DFT results

CrGe$_{3}$ [Cmmm, no. 65]
functional: r2SCAN meta-GGA
conventional cell volume: 1306 Å³
number of atoms in the cell: 64